[r2SCAN meta-GGA] NbNaK2Se4 (I-42m) (remark: without LO-TO splitting): highest Γ-point phonon frequency = 307 cm^-1